Computed values

DFT-r2SCAN predicts that magnesium rhodium oxide (MgRh₂O₄) (Pnma) has an energy separation between the two highest valence bands of 0.00 eV.
r2SCAN+rVV10 gives Br4 Cs1 Nb1 S1 (C2) an energy separation between the two highest valence bands of 0.02 eV.
r2SCAN+rVV10 predicts that RbZnCl3 (Cmc21) has an energy separation between the two highest valence bands of 0.00 eV.